When C3H3LiMnO6 (P213) is calculated with r2SCAN+U+rVV10, the carbon electric field gradient (Vzz) is 3.94 ×10²¹ V/m² and the ηQ(C) is 0.40.
We ran DFT-r2SCAN on CSi12Y20 (P2/m) and found that its carbon electric field gradient (Vzz) is -0.07 ×10²¹ V/m² and its ηQ(C) is 0.06.
We ran DFT-r2SCAN on FeGa12Mn (Pm) and found that its manganese electric field gradient (Vzz) is 2.05 ×10²¹ V/m², its ηQ(Mn) is 0.23, its magnitude of the Mn quadrupole coupling constant is 16.3 MHz, its highest Mn NQR frequency is 4.85 MHz, its iron electric field gradient (Vzz) is 2.86 ×10²¹ V/m² and its ηQ(Fe) is 0.89.
When La3CoGa5 (P-62m) is calculated with DFT-r2SCAN, the lanthanum electric field gradient (Vzz) is 7.51 ×10²¹ V/m², the ηQ(La) is 0.47, the magnitude of the La quadrupole coupling constant is 37.4 MHz, the highest La NQR frequency is 7.83 MHz, the cobalt electric field gradient (Vzz) is 1.88 ×10²¹ V/m² and the ηQ(Co) is 0.00.
When CrGeOS (Imm2) is calculated with r2SCAN+rVV10, the sulfur electric field gradient (Vzz) is -0.78 ×10²¹ V/m², the ηQ(S) is 0.54, the magnitude of the S quadrupole coupling constant is 1.31 MHz and the highest S NQR frequency is 0.688 MHz.
When Tl5LaBr8 (I-4) is calculated with r2SCAN+rVV10, the lanthanum electric field gradient (Vzz) is 0.65 ×10²¹ V/m², the ηQ(La) is 0.00, the magnitude of the La quadrupole coupling constant is 3.24 MHz and the highest La NQR frequency is 0.695 MHz.
We ran DFT-r2SCAN on AlU (Pmma) and found that its aluminum electric field gradient (Vzz) is 0.94 ×10²¹ V/m², its ηQ(Al) is 0.85, its magnitude of the Al quadrupole coupling constant is 3.32 MHz and its highest Al NQR frequency is 0.901 MHz.
We ran r2SCAN+rVV10 on Br2I2Rb6Se (C2/m) and found that its selenium electric field gradient (Vzz) is 3.16 ×10²¹ V/m², its ηQ(Se) is 0.38, its iodine electric field gradient (Vzz) is 1.11 ×10²¹ V/m², its ηQ(I) is 0.40, its magnitude of the I quadrupole coupling constant is 18.5 MHz and its highest I NQR frequency is 5.40 MHz.
We ran DFT-r2SCAN on CdF6K2Zn (Fm-3m) and found that its potassium electric field gradient (Vzz) is 0.00 ×10²¹ V/m², its cadmium electric field gradient (Vzz) is 0.00 ×10²¹ V/m², its zinc electric field gradient (Vzz) is 0.00 ×10²¹ V/m², its fluorine electric field gradient (Vzz) is 8.30 ×10²¹ V/m² and its ηQ(F) is 0.00.
We ran DFT-r2SCAN on Sc2Hf2N3 (C2/m) and found that its scandium electric field gradient (Vzz) is -1.70 ×10²¹ V/m², its ηQ(Sc) is 0.20, its magnitude of the Sc quadrupole coupling constant is 9.06 MHz, its highest Sc NQR frequency is 1.93 MHz, its hafnium electric field gradient (Vzz) is 9.85 ×10²¹ V/m² and its ηQ(Hf) is 0.08.
We ran r2SCAN+rVV10 on MgO4W (C2/c) and found that its magnesium electric field gradient (Vzz) is 1.13 ×10²¹ V/m², its ηQ(Mg) is 0.34, its magnitude of the Mg quadrupole coupling constant is 5.46 MHz, its highest Mg NQR frequency is 1.60 MHz, its tungsten electric field gradient (Vzz) is 30.0 ×10²¹ V/m² and its ηQ(W) is 0.25.
We ran DFT-r2SCAN on FeRh2Ti (P4/mmm) and found that its titanium electric field gradient (Vzz) is -0.63 ×10²¹ V/m², its ηQ(Ti) is 0.00, its magnitude of the Ti quadrupole coupling constant is 3.78 MHz, its highest Ti NQR frequency is 0.809 MHz, its iron electric field gradient (Vzz) is 2.78 ×10²¹ V/m² and its ηQ(Fe) is 0.00.
We ran DFT-r2SCAN on K2TaTe3O12 (R-3m) and found that its potassium electric field gradient (Vzz) is -0.12 ×10²¹ V/m², its ηQ(K) is 0.00, its magnitude of the K quadrupole coupling constant is 0.173 MHz, its highest K NQR frequency is 0.087 MHz, its tantalum electric field gradient (Vzz) is -6.67 ×10²¹ V/m² and its ηQ(Ta) is 0.00.
When CsBrF (I4/mmm) is calculated with r2SCAN+rVV10, the cesium electric field gradient (Vzz) is 2.68 ×10²¹ V/m², the ηQ(Cs) is 0.00, the magnitude of the Cs quadrupole coupling constant is 0.222 MHz, the highest Cs NQR frequency is 0.048 MHz, the bromine electric field gradient (Vzz) is 94.9 ×10²¹ V/m² and the ηQ(Br) is 0.00.
When C6H9ClN2O6S (P21) is calculated with r2SCAN+rVV10, the sulfur electric field gradient (Vzz) is 2.65 ×10²¹ V/m², the ηQ(S) is 0.12, the magnitude of the S quadrupole coupling constant is 4.45 MHz, the highest S NQR frequency is 2.23 MHz, the chlorine electric field gradient (Vzz) is 0.64 ×10²¹ V/m² and the ηQ(Cl) is 0.33.
When FeRhAu2 (P4mm) is calculated with DFT-r2SCAN, the iron electric field gradient (Vzz) is 0.64 ×10²¹ V/m², the ηQ(Fe) is 0.00, the rhodium electric field gradient (Vzz) is 2.36 ×10²¹ V/m² and the ηQ(Rh) is 0.00.
When InLaPd2 (P63/mmc) is calculated with DFT-r2SCAN, the lanthanum electric field gradient (Vzz) is -7.74 ×10²¹ V/m², the ηQ(La) is 0.00, the magnitude of the La quadrupole coupling constant is 38.6 MHz, the highest La NQR frequency is 8.27 MHz, the indium electric field gradient (Vzz) is 18.5 ×10²¹ V/m² and the ηQ(In) is 0.00.
When Fe6GaN2Ni (Fm-3m) is calculated with DFT-r2SCAN, the iron electric field gradient (Vzz) is -4.90 ×10²¹ V/m², the ηQ(Fe) is 0.47, the nickel electric field gradient (Vzz) is 0.00 ×10²¹ V/m², the gallium electric field gradient (Vzz) is 0.00 ×10²¹ V/m² and the nitrogen electric field gradient (Vzz) is 0.00 ×10²¹ V/m².
When Bi2Li4Ra (R-3m) is calculated with r2SCAN+rVV10, the radium electric field gradient (Vzz) is -10.2 ×10²¹ V/m², the ηQ(Ra) is 0.00, the bismuth electric field gradient (Vzz) is 6.66 ×10²¹ V/m², the ηQ(Bi) is 0.00, the magnitude of the Bi quadrupole coupling constant is 67.9 MHz and the highest Bi NQR frequency is 11.3 MHz.
When C3Ga3Ta2V4 (C2/c) is calculated with DFT-r2SCAN, the tantalum electric field gradient (Vzz) is 6.90 ×10²¹ V/m², the ηQ(Ta) is 0.13, the magnitude of the Ta quadrupole coupling constant is 529 MHz and the highest Ta NQR frequency is 113 MHz.
We ran r2SCAN+rVV10 on CsPS4Sn (Pnma) and found that its phosphorus electric field gradient (Vzz) is -1.47 ×10²¹ V/m² and its ηQ(P) is 0.90.
We ran r2SCAN+rVV10 on C16H12CdO5 (P2/c) and found that its cadmium electric field gradient (Vzz) is -10.3 ×10²¹ V/m² and its ηQ(Cd) is 0.09.
When Cl3NaV (C2/c) is calculated with r2SCAN+U, the vanadium electric field gradient (Vzz) is 1.45 ×10²¹ V/m², the ηQ(V) is 0.81, the magnitude of the V quadrupole coupling constant is 1.82 MHz and the highest V NQR frequency is 0.363 MHz.
When C13H14N2O2S (P21) is calculated with r2SCAN+rVV10, the sulfur electric field gradient (Vzz) is -1.57 ×10²¹ V/m², the ηQ(S) is 0.40, the magnitude of the S quadrupole coupling constant is 2.64 MHz and the highest S NQR frequency is 1.35 MHz.
When Zr2Cr3Ru (Cmcm) is calculated with DFT-r2SCAN, the zirconium electric field gradient (Vzz) is 2.70 ×10²¹ V/m², the ηQ(Zr) is 0.61, the magnitude of the Zr quadrupole coupling constant is 11.5 MHz, the highest Zr NQR frequency is 3.24 MHz, the ruthenium electric field gradient (Vzz) is 6.12 ×10²¹ V/m² and the ηQ(Ru) is 0.57.
When MgO6PdPt2 (Cmmm) is calculated with DFT-r2SCAN, the magnesium electric field gradient (Vzz) is 1.96 ×10²¹ V/m², the ηQ(Mg) is 0.41, the magnitude of the Mg quadrupole coupling constant is 9.42 MHz and the highest Mg NQR frequency is 2.74 MHz.
When Ru3Ti2Y (P4/mmm) is calculated with DFT-r2SCAN, the yttrium electric field gradient (Vzz) is -4.17 ×10²¹ V/m², the ηQ(Y) is 0.00, the titanium electric field gradient (Vzz) is -0.20 ×10²¹ V/m², the ηQ(Ti) is 0.00, the magnitude of the Ti quadrupole coupling constant is 1.19 MHz and the highest Ti NQR frequency is 0.255 MHz.
When BS4SbSn (P21) is calculated with r2SCAN+rVV10, the tin electric field gradient (Vzz) is -12.1 ×10²¹ V/m², the ηQ(Sn) is 0.30, the antimony electric field gradient (Vzz) is -22.1 ×10²¹ V/m², the ηQ(Sb) is 0.18, the magnitude of the Sb quadrupole coupling constant is 290 MHz and the highest Sb NQR frequency is 86.4 MHz.
We ran DFT-r2SCAN on ordered Ba0.5Ca0.5Cu (Amm2) and found that its barium electric field gradient (Vzz) is 3.06 ×10²¹ V/m², its ηQ(Ba) is 0.05, its magnitude of the Ba quadrupole coupling constant is 17.4 MHz, its highest Ba NQR frequency is 8.72 MHz, its calcium electric field gradient (Vzz) is 2.23 ×10²¹ V/m² and its ηQ(Ca) is 0.46.
When Ag2BiGeTe4 (I-42m) is calculated with r2SCAN+rVV10, the silver electric field gradient (Vzz) is 2.52 ×10²¹ V/m², the ηQ(Ag) is 0.00, the bismuth electric field gradient (Vzz) is -61.9 ×10²¹ V/m², the ηQ(Bi) is 0.00, the magnitude of the Bi quadrupole coupling constant is 632 MHz and the highest Bi NQR frequency is 105 MHz.
We ran DFT-r2SCAN on ordered Hf0.5Ti1.5Ru (P4/mmm) and found that its hafnium electric field gradient (Vzz) is 4.56 ×10²¹ V/m², its ηQ(Hf) is 0.00, its magnitude of the Hf quadrupole coupling constant is 372 MHz and its highest Hf NQR frequency is 79.6 MHz.
We ran DFT-r2SCAN on AlGa4Mg (P6/mmm) and found that its magnesium electric field gradient (Vzz) is -0.64 ×10²¹ V/m², its ηQ(Mg) is 0.05, its magnitude of the Mg quadrupole coupling constant is 3.07 MHz, its highest Mg NQR frequency is 0.922 MHz, its gallium electric field gradient (Vzz) is 2.47 ×10²¹ V/m² and its ηQ(Ga) is 0.12.